{"formula": "HfV3O9", "sg": "Cc", "xc": "r2SCAN+U", "magnetic moment [μB per formula unit]": 0.00}
{"formula": "TbIrGa3", "sg": "Pnma", "xc": "DFT (r2SCAN)", "remark": "4f moments left out", "net magnetic moment [μB per formula unit]": 0.00}